Simulation summary

* B2 InRh: PBEsol cell volume (Z = 1) 32.47 Å³
* delta-WN in P-6m2: PBE cell volume 20.67 Å³, number of atoms in the cell 2, volume per atom 10.34 Å³
* SiGeBi2Se6 in P31m: optB88-vdW cell volume 288.6 Å³, number of formula units Z 1, volume per atom 28.86 Å³
* LaRhGa6 in P4/mmm: PBEsol cell volume 146.9 Å³, number of atoms in the cell 8, volume per atom 18.36 Å³
* RuWCN in Pmn21: r²SCAN cell volume 82.03 Å³, number of formula units Z 2
* Au2TiF6 in P-31m: PBEsol+U cell volume (9 atoms) 122.9 Å³
* Cu2CdSiTe4 in Pmn21: HSE06 cell volume 452.4 Å³, number of formula units Z 2
* Cd3PbTe4 in Pm-3m: MS1 cell volume (Z = 1) 233.8 Å³, volume per atom 29.22 Å³
* Al5As2Sb3 in Cm: PBEsol cell volume 532.0 Å³, number of atoms in the cell 20
* In2Te3 in Imm2: r2SCAN0 cell volume 368.1 Å³, number of atoms in the cell 10
* AlNbO4 in F-43m: MS2 cell volume (24 atoms) 565.6 Å³, volume per atom 23.57 Å³
* PbBiTe2Br in R3m: r2SCAN+rVV10 cell volume (hexagonal axes) 525.5 Å³, number of formula units Z 3
* ZnSnP2 in P-4m2: r2SCAN+SOC cell volume 90.29 Å³, number of formula units Z 1
* AgCuAl2Te4 in I-42m: PBEsol cell volume (Z = 2) 453.6 Å³
* K4Na2LiAl3Ge2O12 in P1: r²SCAN cell volume (24 atoms) 335.5 Å³
* PtNi6Cu in P4/mmm: r2SCAN+rVV10 cell volume (8 atoms) 89.44 Å³, volume per atom 11.18 Å³